{"compound": "Sc8FeSn2", "space_group": "Immm", "method": "r²SCAN", "computed energy gap [eV]": 0.00}
{"compound": "La2Cu2Ge3", "space_group": "Cmcm", "method": "r²SCAN", "computed energy gap [eV]": 0.00}
{"compound": "LiLa2FeO6", "space_group": "R-3", "system": "-2% biaxial strain in the (11-20) plane", "method": "r2SCAN+rVV10", "remark": "not the ground state", "computed energy gap [eV]": 1.04}
{"compound": "Cs2ZnSn3Se8", "space_group": "P212121", "experiment": "band gap 2.12 eV (orthorhombic)", "method": "PBE0", "remark": "it relaxed far from the starting structure", "computed energy gap [eV]": 3.03}
{"compound": "SrAl2PtPb", "space_group": "Fmm2", "method": "HISS", "computed energy gap [eV]": 0.00}
{"compound": "Hf2FeN", "space_group": "P63/mmc", "method": "HSE", "computed energy gap [eV]": 0.00}
{"compound": "V2Sn", "space_group": "I4/mmm", "system": "under biaxial strain of +1% in the (100) plane", "method": "HSE", "computed energy gap [eV]": 0.00}
{"compound": "MgCu23Al8", "space_group": "Fm-3m", "method": "r²SCAN", "computed energy gap [eV]": 0.00}
{"compound": "Y4RuRh", "space_group": "I41/amd", "method": "r²SCAN", "computed energy gap [eV]": 0.00}
{"compound": "layered LiCrO2", "space_group": "R-3m", "method": "HSE", "computed energy gap [eV]": 4.99}
{"compound": "NbHfSTe3", "space_group": "P3m1", "method": "r2SCAN+rVV10", "computed energy gap [eV]": 0.00}
{"compound": "Co2Ag3Al3", "space_group": "P4/mmm", "system": "at a pressure of 5 GPa", "method": "GGA-PBEsol", "computed energy gap [eV]": 0.00}
{"compound": "Sc2HfIr2", "space_group": "P-3m1", "system": "+0.75% uniaxial strain parallel to [11-20]", "method": "HSE", "computed energy gap [eV]": 0.00}
{"compound": "BAl3N2As2", "space_group": "Cmm2", "method": "GGA-PBEsol", "computed energy gap [eV]": 0.00}
{"compound": "Y3Ag3Bi4", "space_group": "I-43d", "method": "HSE", "computed energy gap [eV]": 0.86}
{"compound": "ordered Al0.75In0.25Se", "space_group": "Pm-3m", "method": "optB88-vdW", "computed energy gap [eV]": 0.00}